Computed values

Crystal & Space group & Case & Functional & Result & experimental value \\
\hline
NbNiAs & Pnma & - & r2SCAN & 4p orbital population per As atom (occupied states) 3.7; occupied As 4p band center relative to the Fermi level -5.48 eV & - \\
Ba2MgS3 & Pnma & - & r2SCAN+rVV10 & distance to the convex hull 0.0 meV atom⁻¹; cohesion energy 4.78 eV atom⁻¹; density 3.99 g cm⁻³ & - \\
MnTh2N4 & I4/mmm & - & r2SCAN & shear modulus 130 GPa; elastic modulus 327 GPa & - \\
WRh2Al & P4/mmm & - & r2SCAN & softest optical mode frequency at q = 0 (negative if unstable) 140.1 cm-1 & - \\
KNaGa2Cl8 & R-3 & - & r2SCAN+rVV10 & Bader partial charge averaged over K sites 0.90 e; Bader partial charge averaged over Na sites 0.89 e; Bader partial charge averaged over Ga sites 1.65 e; Bader partial charge averaged over Cl sites -0.64 e & - \\
BaRuRhAs2 & I-4m2 & - & r2SCAN & unscreened Drude plasma frequency ħω_p 3.34 eV; smallest principal Drude plasma energy ħω_p 2.37 eV; ħω of the lowest plasmon 10.61 eV; absorptance averaged over the solar spectrum in the opaque limit 55 %; daylight transmission at 10 nm thickness 33 %; width of the energy range where the principal components of Re ε differ in sign 0.00 eV & - \\
ScTi2N3 & P-3m1 & (10-12) surface plane & r2SCAN & γ_surf 1.5 J/m² & - \\
Ti2NbGa4 & I4/mmm & - & r2SCAN & volume-normalised absorption cross-section of a small spherical particle in water over 400–700 nm 12 μm²/μm³; volume-normalised absorption cross-section of a small spherical particle in water over 700–1350 nm 5.0 μm²/μm³ & - \\
YCuOSe & P4/nmm & - & HSEsol & computed minimum direct band gap 2.46 eV; computed band gap in the presence of spin-orbit coupling 2.37 eV; density 6.45 g cm⁻³; energy relative to competing phases -33 meV atom⁻¹ & optical gap = 2.58 eV (tetragonal, powder, direct, diffuse reflection), optical gap = 2.58 eV (polycrystal, bulk) \\
FeAlRh2O6 & Pmma & - & r2SCAN+U & energy gain ΔE of the spin-spiral (SS) state vs. the lowest collinear state 0.0 meV per magnetic atom; proportion of the spin-twist energy penalty cancelled by competing interactions 20 %; deviation from collinearity of the nearest mutually rotated spins in the spin spiral 0.00 degrees; twist rate of the spin spiral 0 ° per nm & - \\
TiPdPt & Pnma & - & r2SCAN & volume-normalised absorption cross-section of a small spherical particle in water over 400–700 nm 9.6 μm²/μm³; volume-normalised absorption cross-section of a small spherical particle in water over 700–1350 nm 3.8 μm²/μm³ & - \\
Ba3Mg7Al2 & R-3m & - & r2SCAN & perceptual lightness L* 83; CIELAB a* -2; b* (CIELAB color) 1; CIELAB chroma C* 2 & - \\
Hf5Ru4Co & P4/mmm & - & MACE-MPA-0 (machine-learned potential) & Hill shear modulus 78.79 GPa; isotropic Young's modulus in the Voigt–Reuss–Hill (VRH) scheme 206.5 GPa; elastic stiffness coefficient c11 318.7 GPa; elastic stiffness coefficient c12 117.8 GPa; elastic stiffness coefficient c13 116.2 GPa; elastic stiffness coefficient c33 299.5 GPa & - \\
NiAl (110) on a K2NiF4-structured Sr2TiO4 (001) substrate & - & - & r2SCAN+rVV10 with HSE06 band edges & n-type SBH 0.0705 eV & - \\
cubic AlSb (100) on tetragonal CdZnTe2 (001) [zincblende (100)], lattice match 4 & - & - & r2SCAN+rVV10 & closest atomic contact across the interface 2.59 Å & - \\
dibarium trisilicate & C2/m & - & PBEsol & formation enthalpy -2.8 eV atom⁻¹ & Ba2Si3O8 (P21/c): formation enthalpy = -965.4 kcal/mol (298 K) \\